Calculated properties

At the r²SCAN+U level, LiFe2P3O10 [P21/m] shows a conduction-band density-of-states effective mass of 13 m0, a N<sub>C</sub> (300 K) of 1.1e+21 cm^-3, a separation between the lowest conduction band and the next one of the same spin of 0.06 eV, a DOS effective mass m*<sub>DOS</sub> (holes) of 18 m0, an effective density of states in the valence band at 300 K of 2e+21 cm^-3 and an energy separation to the next valence band of the same spin of 0.14 eV.
At the DFT-HSE06 level, a N<sub>i</sub> center in O-Sr-Ti glass (20 at.% Sr and 20 at.% Ti, balance O) (average over sites) (remark: this method failed its lab check; a learned potential made the glass) shows a (-3/-2) charge transition level above the VBM of 2.88 eV, a (-3/-2) charge transition level below the CBM of 1.93 eV, a (-1/+1) charge transition level above the VBM of 2.60 eV, a (-1/+1) charge transition level below the CBM of 2.20 eV, a (-3/-1) charge transition level above the VBM of 3.31 eV and a (-3/-1) charge transition level below the CBM of 1.49 eV.
According to DFT-r2SCAN, Tl3HgCd2F9 [P-3m1] has a Tl 6s orbital occupancy per atom of 1.9, a normalized first moment of the occupied Tl 6s projected density of states about the VBM of -2.53 eV, a Tl 6p orbital occupancy per atom of 0.4, a normalized first moment of the occupied Tl 6p projected density of states about the VBM of -2.83 eV, a Hg 5d orbital occupancy per atom of 9.9 and a normalized first moment of the occupied Hg 5d projected density of states about the VBM of -3.98 eV.
At the DFT-r2SCAN level, Be3 Si2 [P-3, No. 147] shows a magnetization M of 0.0 Bohr magnetons per atom.
At the r²SCAN+rVV10 level, Cl6 Cu1 Na1 Zr1 [P-31c, No. 163] shows a m<sub>e</sub>* in the ab plane of 6.5 m0.
According to r²SCAN+U+rVV10, Cl6 Mg1 Tl1 V1 [C2/c, No. 15] has a principal EFG component V<sub>zz</sub> at the V site of 6.81 ×10²¹ V/m², an EFG asymmetry parameter η at the V site of 0.73, a V quadrupolar coupling constant C<sub>Q</sub> (absolute value) of 8.56 MHz and a highest ν<sub>NQR</sub>(V) of 1.73 MHz.
At the rMS-RPBEl level, Hf3W3Ge2Si [P-62m] shows an electronic density of states near the Fermi level (within about 0.2 eV) of 0.929 states/eV per atom.
According to DFT-PBEsol, Cs2 F5 Zn1 [P4/mmm, No. 123] ((001) biaxial strain, ε = +1%) (remark: without LO-TO splitting) has an ω<sub>max</sub>(Γ) of 449 1/cm.
According to DFT-r2SCAN, Cr1 Ni1 Pt6 [P4/mmm, No. 123] has a maximum spin moment within an atomic sphere of 3.14 Bohr magnetons.
At the r²SCAN+rVV10 level, R-3m CdCN<sub>2</sub>(11-20) on top of C2/c LuNbO<sub>4</sub>(110) shows an ideal work of separation (W<sub>sep</sub>) of 0.93 J/m2, a shortest nearest-neighbour distance across the interface of 2.21 Å and an interface dipole of 0.22 eV.
At the DFT-r2SCAN level, CuP2 [C2/c] shows a P–P nearest-neighbor distance of 2.20 Å and a nearest-neighbour Cu–P distance of 2.33 Å.
According to DFT-r2SCAN, the Mo1 W5 (021) surface [Cmmm, No. 65] (terminated by Mo over W) has an electron work function of 3.8 eV.
At the DFT-r2SCAN level, Y<sub>2</sub>W<sub>4</sub>Al<sub>3</sub>C<sub>3</sub> i-MAX phase shows an Y 4d PDOS at E<sub>F</sub> (states/eV/Y atom) of 0.48, a W 5d PDOS at E<sub>F</sub> (states/eV/W atom) of 0.90, an Al 3p PDOS at E<sub>F</sub> (states/eV/Al atom) of 0.18 and a C 2p PDOS at E<sub>F</sub> (states/eV/C atom) of 0.099.
At the DFT-r2SCAN level, Al2 As1 Cu1 Se2 [I-4m2, No. 119] shows a hydrostatic bulk modulus of 73.3 GPa.
At the r²SCAN+U level, Ac1 Mn1 O6 Te1 [Cc, No. 9] shows an electron m* (∥ a) of 3.1 m0 and an electron effective mass along the b axis of 3.6 m0.
At the DFT-r2SCAN level, Al1 Cu4 Ge3 Sr2 [P-4m2, No. 115] shows a nearest-neighbour Cu–Ge distance of 2.47 Å, a nearest-neighbour Cu–Al distance of 2.51 Å and a nearest-neighbour Sr–Ge distance of 3.22 Å.